| Compound | Space group | Functional | Unit cell volume [Å³] | Number of formula units Z |
|---|---|---|---|---|
| KTlInTaSe4 | #23 | PET-OMAD-S (machine-learned potential) | 476.3 | 2 |